First-principles data

- AlZn₂CuZrHf (Cm): r2SCAN meta-GGA total spin moment 2.06 μB/formula unit
- chalcopyrite CuTlTe₂: r2SCAN+rVV10 magnetic moment per formula unit 0.00 μB
- GaSr₃N₃ (P6₃/m): r2SCAN+rVV10 total magnetic moment per formula unit 0.00 μB
- Zr2VRh (P4/mmm): r2SCAN meta-GGA net moment 0.00 μB/formula unit
- CuRu₂Co (P4/mmm): WC (remark: doubtful; another spin order may be lower) magnetic moment per formula unit 0.60 μB
- Gd₂KH₂S₂ (R3̄m): r2SCAN meta-GGA (remark: the magnetic order is undecided) net magnetic moment 14.80 μB per formula unit
- BiLiTe₂ (R3̄m): rev-vdW-DF2 total moment μ_tot 0.00 μB per formula unit
- AlNiMn (P4mm): r2SCAN meta-GGA total moment μ_tot 0.00 μB per formula unit
- LaRuIrBe2 (I-4m2): r2SCAN meta-GGA total magnetic moment 0.00 μB per formula unit
- BaGeSe₂ (Cc): r2SCAN+rVV10 magnetic moment 0.00 μB/formula unit
- ZnCd₂Se₃ (Cmc2₁): r2SCAN+rVV10 magnetic moment 0.00 μB/formula unit
- Cs3Ce2ThS6 (C2/m): r2SCAN+rVV10 total spin moment per formula unit 0.00 μB